DFT results

crystal  symmetry  case  functional  remark  result
BaSr3Si2  #26  -  r2SCAN  -  piezoelectric stress coefficient e33 maximized over crystal orientation 0.29 C/m2; largest longitudinal piezoelectric charge coefficient 7.8 pC/N; largest shear piezoelectric modulus d 12.4 pC/N; magnitude of the hydrostatic piezoelectric coefficient dh 2.1 pC/N; piezoelectric voltage constant g33 maximized over crystal orientation 29.2 mV m/N; max. coupling kt² 0.5 %
SrZn6Si2  #123  -  r2SCAN  -  L* (CIELAB colour) 83; CIELAB a* (+ red, − green) 2; colour coordinate b* -2; CIE 1976 a,b chroma 3
SrPd2Bi2  #11  -  r2SCAN+rVV10  -  C44 17.3 GPa; C55 16.3 GPa; C66 15.1 GPa; C15 4.6 GPa; C25 -3.1 GPa; C35 -0.3 GPa
Sc5Zr2TiN8  R-3m  -  r2SCAN  -  transparency bandwidth above the lowest plasmon energy 0.07 eV; bandwidth of hyperbolic dispersion 0.00 eV; C* value in CIELAB colour space 24; lightness index L* 44; a* (redness/greenness) 23; b* value -5
olivine-type Mn2SiS4  Pnma  at 300 K  r2SCAN  -  phonon frequency at 50% of cumulative κ_lat (grain size 100 nm) 57 cm^-1; phonon frequency at 90% of cumulative κ_lat (grain size 100 nm) 146 cm^-1
MgHgF6  #148  -  r2SCAN shifted to the HSE06 gap  -  refractive index extrapolated to infinite wavelength 1.95; clamped-ion dielectric permittivity ε(∞) 3.81; index of refraction at 589 nm 2.15; static electronic birefringence 0.040; birefringence at a wavelength of 589 nm 0.059; E_onset (direct absorption, α = 1/μm) 2.96 eV
huanzalaite (magnesium tungsten oxide)  -  -  vdW-DF-cx  -  C33 277 GPa; C44 75.4 GPa; C66 46.0 GPa
P42/nmc HfO2(100) on P-31m SrSb2O6(10-12)  -  -  r2SCAN+rVV10  -  work of interfacial separation 1.99 J m⁻²; minimum distance across the interface d_min 1.95 Å; interface dipole barrier -0.53 eV
amorphous HfZrMgSrOxNy (Hf:Zr:Mg:Sr = 46:34:12:8, O:N = 94:6)  -  -  r2SCAN+rVV10  a learned potential made the glass; this method failed its lab check; its conductivities tend to be low  κAF(300 K) 0.857 W/mK; thermal diffusivity κ/(ρc) at 300 K 0.344 mm²/s
Sc8SnS4  #87  -  r2SCAN  -  bulk modulus B 83 GPa
InSn2As  #59  -  r2SCAN+rVV10  -  magnetic moment per atom 0.00 μB per atom
Ba2CPNIBr  #8  1/1 superlattice  PET-OMat-S (machine-learned potential)  -  Voigt–Reuss–Hill shear modulus 6.58 GPa; Young's modulus (Voigt–Reuss–Hill average) 17.61 GPa; maximum phonon frequency at Γ (simulation cell) 1869 cm^-1; Poisson's ratio (Hill) 0.339; polycrystalline longitudinal sound velocity 2.692 km/s; polycrystalline transverse sound velocity 1.328 km/s
LaZrSb  P4/nmm  -  r2SCAN+rVV10  -  d ln M/d ln V 0.72; bulk modulus −V(∂P/∂V) 76.0 GPa
Be2GeCl6  #15  -  r2SCAN  -  atomic volume 22.6 Å^3/atom
IrRhGe4  #123  -  PET-OMAD-S (machine-learned potential)  -  formation energy from the elements -0.29 eV/atom
In2Al3As2Sb3  #160  -  r2SCANh  -  computed band gap 1.08 eV